At the AM05 level, MoNbTaW (space group No. 216) shows a unit cell volume of 261.4 Å³, a number of formula units Z of 4 and a volume per atom of 16.34 Å³.
According to rVV10, B₂N₃Sc (space group No. 42) has a unit cell volume of 245.6 Å³ and a number of atoms in the cell of 24.
According to DFT-r2SCAN, BSZr₂ (space group No. 166) has a unit cell volume (hexagonal axes, 12 atoms) of 197.8 Å³ and a volume per atom of 16.48 Å³.
At the SevenNet-0 (machine-learned potential) level, AuCuSn (space group No. 216) shows a unit cell volume (Z = 4) of 248.8 Å³.
According to WC, NbAg3 (space group Fm-3m) has a unit cell volume of 270.7 Å³, a number of formula units Z of 4 and a volume per atom of 16.92 Å³.
According to DFT-PBE, Tl2Pb2CuO6 (space group I4/mmm) has a unit cell volume of 341.8 Å³, a number of atoms in the cell of 22 and a volume per atom of 15.54 Å³.
According to DFT-r2SCAN, Mg₄Na₄Pb₃ (space group No. 71) has a unit cell volume of 559.7 Å³ and a number of formula units Z of 2.
According to DFT-PBE, AlLa₂O₆Ru (space group No. 123) has a unit cell volume of 118.0 Å³, a number of atoms in the cell of 10 and a volume per atom of 11.80 Å³.